Simulation summary

formula; space group; method; unit cell volume (10 atoms) [Å³]
tetragonal MgSc2Pb2; P4/mbm, #127; optPBE-vdW; 249.9